hexagonal PSbZr2 (P63/mmc) by HSE06 + SOC -> a-axis Seebeck coefficient αa (undoped, T = 300 K) -22 uV/K, a-axis Seebeck coefficient αa (undoped, T = 600 K) -23 uV/K, a-axis Seebeck coefficient αa (undoped, T = 900 K) -17 uV/K, Seebeck coefficient Sc of the undoped material at room temperature -25 uV/K, Seebeck coefficient Sc of the undoped material at 600 K -34 uV/K, Seebeck coefficient Sc of the undoped material at 900 K -36 uV/K
tetragonal CdHg3S4 (I-42m) by r2SCAN + SOC (remark: The undoped crystal's own electrons and holes change the coefficient by 10 μV/K or more up to 10¹⁸ per cm³ at 300 K, up to 10¹⁹ at 600 K and up to 10²⁰ at 900 K, and the second set's often at heavier doping and lower temperature too. Those values, of which some even have their sign reversed, hang on the gap, and on giving electrons and holes the same relaxation time. r2SCAN usually makes a gap too narrow. HSE06 gives these bands a gap of 0.82 eV) -> intrinsic Seebeck coefficient at room temperature -262 uV/K, intrinsic Seebeck coefficient at 600 K -130 uV/K, intrinsic Seebeck coefficient at 900 K -90 uV/K
AgIn2SbTe2 (I-4m2) by r2SCAN + SOC (remark: The undoped crystal's own electrons and holes change the coefficient by 10 μV/K or more up to 10¹⁹ per cm³ at 300 K, up to 10¹⁹ at 600 K and up to 10²⁰ at 900 K, and the second set's often at heavier doping and lower temperature too. Those values, of which some even have their sign reversed, hang on the gap, and on giving electrons and holes the same relaxation time. r2SCAN usually makes a gap too narrow. HSE06 gives these bands a gap of 0.28 eV) -> intrinsic Seebeck coefficient at 600 K -66 uV/K, intrinsic Seebeck coefficient at 900 K -70 uV/K
monoclinic AsBi3S3 (P21/m) by HSE06 + SOC -> intrinsic thermopower along the third most conductive direction at room temperature -83 uV/K, intrinsic thermopower along the third most conductive direction at 600 K -21 uV/K, intrinsic thermopower along the third most conductive direction at 900 K 11 uV/K
rhombohedral Ge2SSe (R3m) by r2SCAN + SOC (remark: The undoped crystal's own electrons and holes change the coefficient by 10 μV/K or more up to 10¹⁹ per cm³ at 600 K and up to 10²⁰ at 900 K, and the second set's often at heavier doping and lower temperature too. Those values, of which some even have their sign reversed, hang on the gap, and on giving electrons and holes the same relaxation time. r2SCAN usually makes a gap too narrow. HSE06 gives these bands a gap of 0.64 eV) -> a-axis Seebeck coefficient αa (undoped, T = 300 K) -525 uV/K, a-axis Seebeck coefficient αa (undoped, T = 600 K) -313 uV/K, a-axis Seebeck coefficient αa (undoped, T = 900 K) -237 uV/K, Seebeck coefficient Sc of the undoped material at 600 K 145 uV/K, Seebeck coefficient Sc of the undoped material at 900 K 104 uV/K
monoclinic GeIr2Se5 (P2/m) by HSE06 + SOC -> intrinsic Seebeck coefficient along the direction of highest electrical conductivity at 900 K -347 uV/K, undoped Seebeck coefficient along the second-best conducting direction at 900 K -358 uV/K, intrinsic thermopower along the third most conductive direction at 900 K 714 uV/K
InSe3 (P1) by HSE06 + SOC -> intrinsic Seebeck coefficient at 900 K -550 uV/K
B1 SbY by HSE06 + SOC -> intrinsic Seebeck coefficient at room temperature -9 uV/K, intrinsic Seebeck coefficient at 600 K -16 uV/K, intrinsic Seebeck coefficient at 900 K -22 uV/K